DFT results

Crystal  Symmetry  Theory  Remark  Result
Cu2GeO4  I41/a, No. 88  r2SCAN+U  -  magnetic moment 0.00 μB/formula unit
SbAs3TeS5  P21, No. 4  r2SCAN+rVV10  -  total spin moment 0.00 μB per formula unit
BeGeN2  P-4m2, No. 115  HSE06  -  magnetic moment per formula unit 0.00 μB
VBe2O3F3  C2, No. 5  LDA  -  magnetic moment 0.00 μB per formula unit
Au3Y  P63/mmc, No. 194  PBE  -  magnetic moment 0.00 μB/formula unit
Ru4NaP4  Cmmm, No. 65  r2SCAN+rVV10  -  net magnetic moment 0.00 μB per formula unit
BiLu2LaO6  P21/m, No. 11  r²SCAN  -  total magnetic moment 0.00 μB per formula unit
MgMnFeS3  P4/nmm  r2SCAN+rVV10  -  total spin moment 0.00 μB/formula unit
CdRb4O3  Cc, No. 9  r²SCAN  -  total magnetic moment per formula unit 0.00 μB
NpBi  Fm-3m  optB88-vdW  -  magnetic moment 3.99 μB/formula unit
Rh3Sc  Pm-3m, No. 221  HSE06  -  total magnetic moment 0.00 μB/formula unit
Cu2HgSiS4  I-4  HSE06  -  net magnetic moment 0.00 μB per formula unit
TaYSr2O6  P21/c, No. 14  r2SCAN+rVV10  -  total moment μ_tot 0.00 μB per formula unit
YCeK2Te4  P2/m, No. 10  r2SCAN+rVV10  -  magnetic moment 0.00 μB/formula unit
Co3In2P4  P21/c  r2SCAN+rVV10  the magnetic order is undecided  magnetic moment per formula unit 0.05 μB
ZnMgS2  P-4m2, No. 115  HSE06  -  magnetic moment per formula unit 0.00 μB